First-principles data

HSE06 predicts that substitutional chlorine on the oxygen site (Cl$_{O}$) in orthorhombic Li$_2$(OH)I in Pnma, #62 has an E(−1/+1) - E$_{VBM}$ of 2.96 eV and an E$_{CBM}$ - E(−1/+1) of 2.49 eV.
r2SCAN+rVV10 with HSE06 band edges gives substitutional aluminum on the zinc site (Al$_{Zn}$) in trigonal Zn$_2$TeSe in P3m1, #156 (Wyckoff position 1b at (1/3, 2/3, 0.47)) an E(0/+1) - E$_{VBM}$ of 1.48 eV and an E$_{CBM}$ - E(0/+1) of 0.02 eV.